{"formula": "yttrium dititanate", "sg": "Cmc21, #36", "case": "p-type transport", "xc": "HSE06 + spin-orbit coupling", "remark": "The holes are so heavy that they may hop rather than move in bands, which the calculation assumes", "thermoelectric power at room temperature and a carrier density of 1e+18 cm⁻³ [μV K⁻¹]": 752, "thermoelectric power at room temperature and a carrier density of 1e+19 cm⁻³ [μV K⁻¹]": 554, "thermoelectric power at room temperature and a carrier density of 1e+20 cm⁻³ [μV K⁻¹]": 357, "thermoelectric power at room temperature and a carrier density of 1e+21 cm⁻³ [μV K⁻¹]": 174}
{"formula": "MgZn(SO4)2", "sg": "P21/c, #14", "case": "p-type transport", "xc": "HSE06 + spin-orbit coupling", "thermoelectric power at room temperature and a carrier density of 1e+18 cm⁻³ [μV K⁻¹]": 742, "thermoelectric power at room temperature and a carrier density of 1e+19 cm⁻³ [μV K⁻¹]": 544, "thermoelectric power at room temperature and a carrier density of 1e+20 cm⁻³ [μV K⁻¹]": 349, "thermoelectric power at room temperature and a carrier density of 1e+21 cm⁻³ [μV K⁻¹]": 171}
{"formula": "barium disilicate", "sg": "Pnma, #62", "case": "electrons as charge carriers", "xc": "r²SCAN + spin-orbit coupling", "thermoelectric power at room temperature and a carrier density of 1e+18 cm⁻³ [μV K⁻¹]": -403, "thermoelectric power at room temperature and a carrier density of 1e+19 cm⁻³ [μV K⁻¹]": -212, "thermoelectric power at room temperature and a carrier density of 1e+20 cm⁻³ [μV K⁻¹]": -69}
{"formula": "geversite (platinum diantimonide)", "case": "p-type transport", "xc": "r²SCAN + spin-orbit coupling", "remark": "The undoped crystal's own electrons and holes change the coefficient by 10 μV/K or more up to 10¹⁹ per cm³ at 300 K, up to 10²⁰ at 600 K and up to 10²⁰ at 900 K, and the second set's often at heavier doping and lower temperature too. Those values hang on the gap, and on giving electrons and holes the same relaxation time. HSE06 gives these bands a gap of 0.11 eV", "thermoelectric power at room temperature and a carrier density of 1e+18 cm⁻³ [μV K⁻¹]": 62, "thermoelectric power at room temperature and a carrier density of 1e+19 cm⁻³ [μV K⁻¹]": 144, "thermoelectric power at room temperature and a carrier density of 1e+20 cm⁻³ [μV K⁻¹]": 162, "thermoelectric power at room temperature and a carrier density of 1e+21 cm⁻³ [μV K⁻¹]": 48}
{"formula": "LaGaF6", "sg": "Fm-3m, #225", "case": "electrons as charge carriers", "xc": "r²SCAN + spin-orbit coupling", "remark": "The electrons are so heavy that they may hop rather than move in bands, which the calculation assumes", "thermoelectric power at room temperature and a carrier density of 1e+18 cm⁻³ [μV K⁻¹]": -810, "thermoelectric power at room temperature and a carrier density of 1e+19 cm⁻³ [μV K⁻¹]": -612, "thermoelectric power at room temperature and a carrier density of 1e+20 cm⁻³ [μV K⁻¹]": -413, "thermoelectric power at room temperature and a carrier density of 1e+21 cm⁻³ [μV K⁻¹]": -210}
{"formula": "zinc diazide", "sg": "P21/c, #14", "case": "electrons as charge carriers", "xc": "r²SCAN + spin-orbit coupling", "remark": "The electrons are so heavy that they may hop rather than move in bands, which the calculation assumes", "thermoelectric power at room temperature and a carrier density of 1e+18 cm⁻³ [μV K⁻¹]": -720, "thermoelectric power at room temperature and a carrier density of 1e+19 cm⁻³ [μV K⁻¹]": -521, "thermoelectric power at room temperature and a carrier density of 1e+20 cm⁻³ [μV K⁻¹]": -322, "thermoelectric power at room temperature and a carrier density of 1e+21 cm⁻³ [μV K⁻¹]": -119}
{"formula": "Na2TeO4", "sg": "Pbcn", "case": "electrons", "xc": "HSE06 + spin-orbit coupling", "thermoelectric power at room temperature and a carrier density of 1e+18 cm⁻³ [μV K⁻¹]": -408, "thermoelectric power at room temperature and a carrier density of 1e+19 cm⁻³ [μV K⁻¹]": -217, "thermoelectric power at room temperature and a carrier density of 1e+20 cm⁻³ [μV K⁻¹]": -76}
{"formula": "K2SiO2(NH2)2", "sg": "P21/c, #14", "case": "electrons as charge carriers", "xc": "r²SCAN + spin-orbit coupling", "thermoelectric power at room temperature and a carrier density of 1e+18 cm⁻³ [μV K⁻¹]": -399, "thermoelectric power at room temperature and a carrier density of 1e+19 cm⁻³ [μV K⁻¹]": -209, "thermoelectric power at room temperature and a carrier density of 1e+20 cm⁻³ [μV K⁻¹]": -66}